{"formula": "Cs2SnI3Br", "sg": "I4mm", "xc": "AM05", "unit cell volume [Å³]": 723.5, "number of formula units Z": 2}